compound & space group & method & result \\
\hline
CuInSn & F-43m & PBEsol & unit cell volume 252.3 Å³; number of formula units Z 4; volume per atom 21.02 Å³ \\
Br$_{4}$Cl$_{2}$Rb$_{2}$Te & I4/m & PBEsol & unit cell volume 590.1 Å³; number of atoms in the cell 18 \\
CMoTi & I-4m2 & r2SCAN & unit cell volume 155.4 Å³; number of atoms in the cell 12 \\
C$_{3}$NTi$_{4}$ & Pm-3m & PET-OMat-S (machine-learned potential) & unit cell volume (Z = 1) 80.24 Å³; volume per atom 10.03 Å³ \\
cubic perovskite O$_{3}$SrTi & - & PBEsol & unit cell volume (Z = 1) 59.13 Å³ \\
GaIn$_{3}$P$_{4}$ & P-43m & PBE & unit cell volume 199.6 Å³; number of atoms in the cell 8 \\
RbRhS2 & P-3m1 & vdW-DF-cx & unit cell volume (Z = 1) 84.38 Å³ \\
As$_{4}$MgSn$_{2}$Zn & Ama2 & r2SCAN & unit cell volume 848.9 Å³; number of formula units Z 4; volume per atom 26.53 Å³ \\